Calculated properties

RbScHf3N5 (R3m); r2SCAN; volume of the unit cell (hexagonal axes) 396.6 Å³; number of formula units Z 3; volume per atom 13.22 Å³
copper zinc tin sulfide (I4̄); HSE06; cell volume V (16 atoms) 323.4 Å³
Hg4O2TeS (Cm); r2SCAN; volume of the unit cell 359.2 Å³; number of formula units Z 2
Tl2Ag3InTe4 (P42/mcm); r2SCAN+rVV10; unit cell volume 583.6 Å³; number of formula units Z 2
HfPt₃Zr₄N₂ (Fmmm); r2SCAN; unit cell volume (40 atoms) 673.1 Å³; volume per atom 16.83 Å³
YGaAlN₃ (Imm2); PBE; unit cell volume 134.3 Å³; number of formula units Z 2; volume per atom 11.19 Å³
In3AlP4 (Pm); PBEsol; conventional cell volume 192.2 Å³; number of formula units Z 1
ilmenite-type NaMgCl₃; PBE; cell volume V (hexagonal axes, Z = 6) 710.4 Å³; volume per atom 23.68 Å³
antiperovskite Cr₃NAs; PET-OMat-S (machine-learned potential); unit cell volume (Z = 4) 225.2 Å³
GeSi₂ (P1̄); GFN1-xTB (tight binding); unit cell volume (Z = 2) 136.5 Å³
Sc₆Ga₂O (Fm3̄m); r2SCAN; volume of the conventional unit cell 670.7 Å³; number of atoms in the cell 36
GaSbSe₂Te (R3m); PBE+D3(BJ); cell volume V (hexagonal axes, 15 atoms) 380.6 Å³
Nb6Cr7 (R-3m); PBEsol; unit cell volume (hexagonal axes) 559.3 Å³; number of atoms in the cell 39; volume per atom 14.34 Å³
CsCd4Bi3 (P4/mmm); r2SCAN; unit cell volume 274.5 Å³; number of formula units Z 1
HoScHg (Pnma); r2SCAN; volume of the unit cell 294.8 Å³; number of formula units Z 4
YbAu₄ (I4/m); r2SCAN+rVV10; conventional cell volume 186.6 Å³; number of atoms in the cell 10
Nb₅Rh₆Cu (Immm); r2SCAN; unit cell volume (24 atoms) 363.8 Å³
Zr₅NiSb₃ (P6₃/mcm); r2SCAN; volume of the unit cell (Z = 2) 371.7 Å³
double perovskite Cs2AgAsCl6 (Fm-3m); PBEsol; cell volume V (40 atoms) 1089 Å³
LaMgGa (P6̄2m); r2SCAN+rVV10; volume of the conventional unit cell (Z = 3) 227.8 Å³
GaAlSb2 (P-4m2); PBE; cell volume V 240.2 Å³; number of atoms in the cell 8
KBCl4 (Pmn21); PBE; volume of the conventional unit cell (Z = 2) 359.8 Å³; volume per atom 29.98 Å³
C2H2K2N8O5 (Pnna); r2SCAN+rVV10; conventional cell volume 899.1 Å³; number of atoms in the cell 76
AlSb (P42/mnm); sX-LDA; unit cell volume 235.4 Å³; number of atoms in the cell 8